r2SCAN+rVV10 run on TiICl3 in P21/m finished: unit cell volume = 333.3 Å³, number of atoms in the cell = 10
PET-OMat-S (machine-learned potential) run on Sc2AlBi3 in P-6m2 (remark: doubtful: it relaxed to a cell whose proportions differ from the given one's by over 8%) finished: unit cell volume (Z = 1) = 169.6 Å³
r2SCAN meta-GGA run on Sc2OsSn in Fm-3m finished: unit cell volume = 301.6 Å³, number of formula units Z = 4, volume per atom = 18.85 Å³
PET-OMat-S (machine-learned potential) run on InGaSb2 in P3m1 finished: unit cell volume (4 atoms) = 133.5 Å³, volume per atom = 33.36 Å³
GFN1-xTB (tight binding) run on luzonite AlGa3As4 finished: unit cell volume (8 atoms) = 187.2 Å³
DFT (PBEsol) run on K4HF3 in P4/mmm finished: unit cell volume (8 atoms) = 154.0 Å³
r2SCAN meta-GGA run on Rh2PbAs in Pmc21 finished: unit cell volume = 145.6 Å³, number of formula units Z = 2
r2SCAN meta-GGA run on Lu12MnTa3O28 in C2 finished: unit cell volume (88 atoms) = 1101 Å³
r2SCAN meta-GGA run on Cu8PdB8C31N32 in P1 finished: unit cell volume (80 atoms) = 1250 Å³
r2SCAN+rVV10 run on Zr2ZnN in Cmcm finished: unit cell volume = 247.5 Å³, number of formula units Z = 4, volume per atom = 15.47 Å³
r2SCAN+U run on Cs2SrV3F12 in C2/m finished: unit cell volume (36 atoms) = 600.1 Å³
r2SCAN meta-GGA run on Zr2Nb2Al3 in P6/mmm finished: unit cell volume = 127.0 Å³, number of atoms in the cell = 7, volume per atom = 18.14 Å³
PET-MAD-S 1.6 (machine-learned potential) run on Pb2Sn3HgTe6 in C2/m finished: unit cell volume = 787.7 Å³, number of formula units Z = 2
DFT (PBEsol) run on PbSnPF in Amm2 finished: unit cell volume = 178.5 Å³, number of atoms in the cell = 8
HSE06 hybrid DFT run on Sr2TeSe2 in I4/mmm finished: unit cell volume = 310.8 Å³, number of atoms in the cell = 10
rVV10 run on VCo3 in P63/mmc finished: unit cell volume = 264.0 Å³, number of formula units Z = 6, volume per atom = 11.00 Å³
r2SCAN+rVV10 run on C12H10Cl2N2 in P21/c finished: unit cell volume (52 atoms) = 532.5 Å³
r2SCAN+U run on pyrochlore neodymium dititanate finished: unit cell volume (88 atoms) = 1103 Å³
r2SCAN meta-GGA run on InPtPd2 in P4/mmm finished: unit cell volume = 64.16 Å³, number of formula units Z = 1
rVV10 run on NbTi2SnS8 in C2 finished: unit cell volume = 509.5 Å³, number of atoms in the cell = 24
PBE+D3(BJ) run on InGaSSe in R3m finished: unit cell volume (hexagonal axes) = 300.8 Å³, number of formula units Z = 3, volume per atom = 25.07 Å³
MACE-MPA-0 (machine-learned potential) run on beta-boron oxide finished: unit cell volume (Z = 4) = 151.6 Å³
r2SCAN meta-GGA run on AgCu2AsSe4 in Pmn21 finished: unit cell volume = 364.2 Å³, number of formula units Z = 2, volume per atom = 22.77 Å³
MACE-MPA-0 (machine-learned potential) run on K2SeBr6 in Fm-3m finished: unit cell volume (Z = 4) = 1244 Å³
r2SCAN meta-GGA run on beta-zirconium monosilicide in Cmcm finished: unit cell volume (Z = 4) = 141.0 Å³
PET-OMat-S (machine-learned potential) run on LiAuO in I4/mmm finished: unit cell volume = 331.5 Å³, number of formula units Z = 8
PET-OMAD-S (machine-learned potential) run on LaAlGe in I41md finished: unit cell volume = 275.0 Å³, number of formula units Z = 4
r2SCAN meta-GGA run on MgFeRu4Ga2 in P4/mmm finished: unit cell volume = 108.3 Å³, number of atoms in the cell = 8
r2SCAN meta-GGA run on GeSi3O8 in R3m finished: unit cell volume (hexagonal axes) = 640.0 Å³, number of formula units Z = 3, volume per atom = 17.78 Å³
r2SCAN+rVV10 run on CaZnSe2 in Pmn21 finished: unit cell volume (Z = 2) = 190.0 Å³
DFT (PBEsol) run on Hg4SSe3 in Pm finished: unit cell volume = 225.0 Å³, number of formula units Z = 1
LC-ωPBE run on Eu2FeH6 in Fm-3m finished: unit cell volume = 389.9 Å³, number of formula units Z = 4, volume per atom = 10.83 Å³